CoTaTe2 (space group P21/c) by r2SCAN+rVV10, with faces that a learned potential relaxed and DFT didn't -> formation energy of a 5 nm nanoparticle from MLIP-relaxed slabs (no DFT relaxation) -0.183 eV/atom
In2IrMg8 (space group No. 71) by r2SCAN -> absorption cross section per unit volume of a small sphere in water from 400 to 700 nm 11 μm²/μm³, absorption cross section per unit volume of a small sphere in water from 700 to 1350 nm 5.2 μm²/μm³
Ni4CaSi2 (space group No. 136) by r2SCAN -> ω_p 3.59 eV, v_F,rms 3.62 ×10⁵ m/s, figure of merit ρ_0λ 15.4 ×10⁻¹⁶ Ω m², ħω_p,min 2.58 eV, maximum plasma frequency 5.04 eV, ρλ product along the best axis 8.47 ×10⁻¹⁶ Ω m²
Li3FeB2O6 (space group No. 2) by r2SCAN+U shifted to the HSE06 gap -> static refractive index n(0) 1.70, electronic dielectric constant 2.90, n at 589 nm 1.73, static electronic birefringence 0.129, Δn(589 nm) 0.146, Abbe no. 29
Au2CdF12 (space group No. 15) by r2SCAN -> density ρ 5.57 g/cm3
ordered ZnTe0.5Se0.5 (space group No. 156), (10-10) slab, top layer ZnSe, then ZnTe, from the bulk band edges by HSE06 -> surface EA 4.1 eV
CoPt4Ni3 (space group I4/mmm) by WC -> magnetic moment per atom 0.7 μ_B/atom
Ca2BiMnO6 (space group Cmc21) by HSE06 -> atomic volume 15 Å³/atom